DFT results

Crystal & Symmetry & Case & Method & Remark & Result \\
\hline
CsK₃In₂Cl₆ & C2/m & - & r²SCAN+rVV10 & - & occupation n_5p per In atom 0.8; occupation n_3p per Cl atom 5.7; barycentre of the filled part of the Cl 3p band referenced to the valence band edge Ev -1.99 eV \\
InAl₂P₂As & I4̄m2 & - & PET-OMAD-S (machine-learned potential) & without LO-TO splitting & highest Γ-point phonon frequency 413 cm-1 \\
Au₂ThF₈ & P1̄ & (011̄) face & r²SCAN+rVV10 & - & surface ionisation energy 9.22 eV \\
Mn₂Co₁₂P₇ & R3̄ & - & r2SCAN & - & volume per atom 11.4 Å3/atom \\
ordered Zr₀.₂₅Ti₀.₇₅ & Cmcm & - & r2SCAN & - & density ρ 5.166 g/cm³; average nearest-neighbor distance 2.940 Å; lattice parameter a 6.059 Å; unit-cell edge length b 10.44 Å; c-axis length 4.772 Å; Zr-site bond length averaged over the 12 nearest neighbours 3.001 Å \\
CuAlSnSe4 & I-4 & - & r²SCAN+rVV10 and r²SCAN & signs depend on the cell's orientation & d14 coefficient 4.4 pC/N; d15 coefficient 2.8 pC/N; d31 coefficient 1.4 pC/N; d36 coefficient 4.4 pC/N \\
Ti3AuRh2 & P4/mmm & - & HISS & - & density of electronic states g(E) within roughly 0.2 eV on either side of the Fermi level 0.324 states/eV per atom; near-EF spin polarization 17.78 %; max. atomic spin moment ms 1.140 μB \\
WMoTe2Se2 & P3m1 & - & r²SCAN+SOC & - & conduction-band spin splitting 18 meV \\